Calculated properties

When Fe8As (I4/mmm) is calculated with DFT (r2SCAN), the first-neighbor distance r(Fe–Fe) is 2.45 Å and the Fe–As nearest-neighbor distance is 2.46 Å.
We ran r2SCAN+rVV10 on Tl3Ca2TaS6 (C2/m) and found that its Ta–S nearest-neighbor distance is 2.46 Å, its Ca–S nearest-neighbor distance is 2.79 Å and its Tl–S nearest-neighbor distance is 3.08 Å.
When Sr2Pt3CuAl4 (P-4m2) is calculated with DFT (r2SCAN), the Cu–Al nearest-neighbor distance is 2.50 Å, the Pt–Al nearest-neighbor distance is 2.50 Å and the Sr–Pt nearest-neighbor distance is 3.31 Å.
When LaMnInSe3 (P21/m) is calculated with r2SCAN+rVV10, the Mn–Se nearest-neighbor distance is 2.49 Å, the La–Se nearest-neighbor distance is 3.01 Å and the In–Se nearest-neighbor distance is 3.05 Å.